Computed values

Compound, Symmetry, System, Theory, Result
Pd5TlSe, No. 123, -, r2SCAN, energy above the convex hull 3 meV atom⁻¹; cohesive energy Ec 3.85 eV per atom; N(EF) 0.45 per eV per atom; bare electronic specific heat coefficient γ 7.49 mJ/(mol K²); mass density 11.47 g cm⁻³; formation energy with SOC -0.256 eV per atom
BaNi3Zn2, No. 191, -, PBEsol+DMFT, electronic specific heat coefficient 6.594 mJ/(mol K²)
Ru2CuAl3, -, "(010) film, about 12 Å thick ({110} on the underlying cubic axes), with W for the outermost Ru", PBEsol+DMFT, electronic specific heat coefficient 5.976 mJ/(mol K²)
Y3CrS6, No. 58, -, r2SCAN, heat capacity Cv at 50 K 42 J/(mol K); heat capacity Cv at 100 K 124 J/(mol K); heat capacity Cv at 200 K 203 J/(mol K); heat capacity Cv at 298 K 226 J/(mol K); heat capacity Cv at 600 K 243 J/(mol K); heat capacity Cv at 1000 K 247 J/(mol K)